Calculated properties

As1 In5 P2 Sb2 (space group Imm2) | r²SCAN | unit cell volume 596.1 Å³ | number of formula units Z 2
In3 P2 Sb1 (space group I4̄m2) | r²SCAN | unit cell volume (12 atoms) 343.9 Å³
Co2NiSi6 (space group I4/mmm) | PET-OMat-S (machine-learned potential) | volume of the conventional unit cell (Z = 2) 231.8 Å³
Ge1 Se2 Sn1 (space group P4mm) | rVV10 | volume of the conventional unit cell (4 atoms) 109.5 Å³